First-principles data

Pb3ZrSn2O9 (Pmm2) by r2SCAN → volume of the conventional unit cell 210.4 Å³, number of atoms in the cell 15